Calculated properties

When Ca2Cu4SiAs3 [P-4m2] is calculated with MACE-MPA-0 (machine-learned potential), the volume of the unit cell is 175.9 Å³ and the number of formula units Z is 1.

When potassium sodium niobate (KNaNb$_{2}$O$_{6}$) [R3] is calculated with r²SCAN+rVV10, the volume of the conventional unit cell (hexagonal axes, 30 atoms) is 376.2 Å³ and the volume per atom is 12.54 Å³.

When AgZn2 [P-3m1] is calculated with DFT (PBEsol), the unit-cell volume (Z = 1) is 44.92 Å³ and the volume per atom is 14.97 Å³.

We ran r2SCAN meta-GGA on AlHfC$_{2}$ [P4/mmm] and found that its unit cell volume (4 atoms) is 45.55 Å³.

We ran MS1 on CaOsPtSi2 [I-4m2] and found that its unit cell volume is 168.1 Å³, its number of formula units Z is 2 and its volume per atom is 16.81 Å³.

We ran r²SCAN+SOC on Rb2Ag2SeTe [P-6m2] and found that its unit cell volume is 192.8 Å³ and its number of atoms in the cell is 6.

When Ti$_{3}$HfSi$_{4}$ [Pmn2$_{1}$] is calculated with DFT-LDA, the volume of the conventional unit cell is 235.3 Å³ and the number of formula units Z is 2.

We ran DFT (PBEsol) on LiZnPO4 [I-4] and found that its cell volume is 165.6 Å³, its number of atoms in the cell is 14 and its volume per atom is 11.83 Å³.

We ran r2SCAN meta-GGA on PdCuBa$_{2}$F$_{2}$ [R3m] and found that its volume of the unit cell (hexagonal axes) is 407.9 Å³ and its number of formula units Z is 3.

When HgRhLa [Cmcm] is calculated with r2SCAN meta-GGA, the cell volume (12 atoms) is 282.5 Å³ and the volume per atom is 23.54 Å³.

When Ac2Mg3P4 [P-6m2] is calculated with r²SCANh, the conventional cell volume (9 atoms) is 235.1 Å³.

We ran r2SCAN meta-GGA on GaCuRhMg$_{3}$Y$_{3}$ [P-6] and found that its volume of the unit cell (Z = 1) is 194.0 Å³.